formula & symmetry & functional & surface energy γ of the lowest-energy face in its most stable termination [J m-2] & work function ϕ of the energetically favoured termination of the easiest-to-form crystal face [eV] \\
\hline
yttrium aluminum carbide Y$_{5}$Al$_{3}$C$_{4}$ & No. 127 & r²SCAN & 1.13 & 3.07 \\
La6In2O & Fm-3m & r²SCAN & 0.75 & 3.11 \\